Computed values

At the r²SCAN+rVV10 with HSE06 band edges level, F<sub>Se</sub> in BaAg<sub>2</sub>SnSe<sub>4</sub> in I222, No. 23 (at the defect's most favorable μ limit) shows a formation energy E<sub>f</sub> of the defect with charge +1 for a Fermi level at the top of the valence band of 1.95 eV, a formation energy E<sub>f</sub> of the defect with charge 0 for a Fermi level at the top of the valence band of 1.98 eV and a formation energy E<sub>f</sub> of the defect with charge -1 for a Fermi level at the top of the valence band of 2.01 eV. At the DD-RSH-CAM level, Mg<sub>La</sub> in LaSb<sub>3</sub>O<sub>9</sub> in Cmcm, No. 63 (remark: further charges may be stable) shows a (−1/0) thermodynamic transition level above the valence band edge of 2.01 eV and a (−1/0) thermodynamic transition level below the conduction band edge of 3.05 eV. According to r²SCAN+rVV10, the osmium(0001)/monolayer tin disulfide contact (remark: the sheet didn't stay whole) has an unrelaxed interfacial cleavage energy of 7.068 J m-2, a vertical distance between the monolayer and the surface of 1.716 Å, a contact work function of 5.406 eV and a vacuum level (VL) shift due to the added sheet of 0.294 eV. According to r²SCAN with HSE06 band edges, H<sub>i</sub> in AgHg<sub>2</sub>GaS<sub>4</sub> in I-42m, No. 121 (at the defect's most favorable μ limit) has a formation energy E<sub>f</sub> of the defect with charge +1 for a Fermi level at the top of the valence band of 0.05 eV and a formation energy E<sub>f</sub> of the defect with charge 0 for a Fermi level at the top of the valence band of 1.23 eV. According to r²SCAN+rVV10, GaNb<sub>2</sub>Te<sub>4</sub> in P2<sub>1</sub>/c, No. 14 has a centroid of the occupied Te 5s PDOS (E<sub>F</sub> = 0) of -11.04 eV, a n(Te 5p) per atom summed over filled states of 4.1 and a centroid of the occupied Te 5p PDOS (E<sub>F</sub> = 0) of -2.73 eV. According to r²SCAN with HSE06 band edges, a film of PtSb on a-Al<sub>2</sub>O<sub>3</sub> (remark: a learned potential made the glass; doubtful) has an E<sub>F</sub> − E<sub>v</sub> at the interface of 3.553 eV. At the vdW-DF-cx level, CsRb<sub>2</sub>AsO<sub>4</sub> in I-42m, No. 121 (remark: doubtful) shows a directionally averaged hole effective mass (harmonic mean) of 3.485 m_0. At the r²SCAN+SOC level, hole-type charge carriers in ordered Cd<sub>0.5</sub>Zn<sub>0.5</sub>Se<sub>0.5</sub>S<sub>0.5</sub> in R3m, No. 160 (remark: The undoped crystal's own electrons and holes change the coefficient by 10 μV/K or more up to 10¹⁸ per cm³ at 900 K, and the second set's often at heavier doping and lower temperature too. Those values hang on the gap, and on giving electrons and holes the same relaxation time. r2SCAN usually makes a gap too narrow. HSE06 gives these bands a gap of 1.49 eV) shows a thermoelectric power (TEP) at 600 K with doping of 1e+18 per cubic centimetre of 573 uV/K, a thermoelectric power (TEP) at 600 K with doping of 1e+19 per cubic centimetre of 378 uV/K, a thermoelectric power (TEP) at 600 K with doping of 1e+20 per cubic centimetre of 204 uV/K and a thermoelectric power (TEP) at 600 K with doping of 1e+21 per cubic centimetre of 88 uV/K.